Cl5NbRb2Se in I4mm / r2SCAN+D3(BJ)-ATM / ⟨ε_∞⟩: 3.483 / mean long-wavelength refractive index: 1.866
KBaP in F-43m / SOGGA (remark: doubtful) / ⟨ε_∞⟩: 6.264 / mean long-wavelength refractive index: 2.503
sodium lithium gallium iodide NaLi2GaI4 in I4/mmm / HLE16 / ⟨ε_∞⟩: 3.728 / mean long-wavelength refractive index: 1.931 / extraordinary minus ordinary refractive index: -0.126
ordered Cd0.5Mg0.5Se0.25Te0.75 in Pmm2 / DFT-PBEsol (remark: doubtful) / ⟨ε_∞⟩: 6.828 / directionally averaged lattice thermal conductivity κ_L at 300 K: 4.071 W/m-K / orientation-averaged phonon thermal conductivity at 300 K for isotopically pure material: 4.145 W/m-K / mean long-wavelength refractive index: 2.613
ordered MgS0.2Se0.8 in I4/mmm, +1.5% biaxial strain in the (001) plane / DFT (LDA) / ⟨ε_∞⟩: 6.534 / mean long-wavelength refractive index: 2.556 / extraordinary minus ordinary refractive index: -0.020
Se2TeZn3 in Imm2 / DFT (LDA) (remark: doubtful) / ⟨ε_∞⟩: 8.171 / mean long-wavelength refractive index: 2.859
ordered BeZn0.5Cd0.5Se2 in Pc / r2SCAN+D3(BJ) / ⟨ε_∞⟩: 6.025 / mean long-wavelength refractive index: 2.454
rubidium gold hydride Rb2AuH5 in I4mm / DFT (LDA) / ⟨ε_∞⟩: 3.386 / mean long-wavelength refractive index: 1.840
ordered Mg0.5Cd0.25Zn0.25Se in P-4m2, +2% biaxial strain in the (110) plane, other dimensions held / r2SCAN+D3(BJ) / ⟨ε_∞⟩: 5.232 / mean long-wavelength refractive index: 2.287
ordered Mg0.25Cd0.75S0.75Se0.25 in P3m1, -1.2% biaxial strain in the (0001) plane / DFT-PBEsol (remark: doubtful) / ⟨ε_∞⟩: 5.928 / mean long-wavelength refractive index: 2.435
BeSe3Te2Zn4 in Imm2, -1% uniaxial strain along [010] / DFT-PBEsol (remark: doubtful) / ⟨ε_∞⟩: 7.863 / mean long-wavelength refractive index: 2.804
Cu2SiTe3 in Cmc2_1 / DFT-PBEsol (remark: doubtful) / ⟨ε_∞⟩: 15.30 / directionally averaged lattice thermal conductivity κ_L at 300 K: 7.697 W/m-K / orientation-averaged phonon thermal conductivity at 300 K for isotopically pure material: 7.892 W/m-K / mean long-wavelength refractive index: 3.911
C4CuGaN2P2 in Cmm2 / r2SCAN+D3(BJ)-ATM (remark: doubtful: it relaxed to a cell whose proportions differ from the given one's by over 8%) / ⟨ε_∞⟩: 3.147 / mean long-wavelength refractive index: 1.774
ordered In0.5Al0.5S in C2 / DFT-PBEsol / ⟨ε_∞⟩: 7.078 / mean long-wavelength refractive index: 2.660
MgTe in P42/mnm / DFT (LDA) / ⟨ε_∞⟩: 5.375 / mean long-wavelength refractive index: 2.318 / extraordinary minus ordinary refractive index: -0.002
CdSSe5Zn5 in Cm, +3.6% shear strain between [001] and [010] / DFT-PBEsol (remark: doubtful) / ⟨ε_∞⟩: 7.164 / mean long-wavelength refractive index: 2.677
beryllium mercury magnesium telluride BeHgMg2Te4 in R3m / r2SCAN+D4 / ⟨ε_∞⟩: 6.754 / mean long-wavelength refractive index: 2.599
YHgO6I in P312, on the lattice of AcHgO6I / DFT-PBEsol (remark: doubtful) / ⟨ε_∞⟩: 4.662 / mean long-wavelength refractive index: 2.159
lutetium niobium sulfide LuNbS4 in I4_1/a / DFT-r2SCAN (remark: doubtful) / ⟨ε_∞⟩: 9.075 / mean long-wavelength refractive index: 3.013
KNaTeBr6 in P312, -0.5% uniaxial strain along [11-20] / DFT-r2SCAN / ⟨ε_∞⟩: 3.348 / mean long-wavelength refractive index: 1.830
calcium aluminum telluride Ca3Al2Te6 in R3 / r2SCAN+D4 (remark: doubtful) / ⟨ε_∞⟩: 5.952 / mean long-wavelength refractive index: 2.440
Ag2BiBrCl5Na in P1 / DFT-r2SCAN / ⟨ε_∞⟩: 3.758 / mean long-wavelength refractive index: 1.939
yttrium lutetium niobium oxide YLuNb2O8 in C2 / DFT-PBEsol / ⟨ε_∞⟩: 4.998 / mean long-wavelength refractive index: 2.236
copper aluminum gallium sulfide Cu3AlGa2S6 in C2/m / DFT-PBEsol (remark: doubtful) / ⟨ε_∞⟩: 8.270 / mean long-wavelength refractive index: 2.876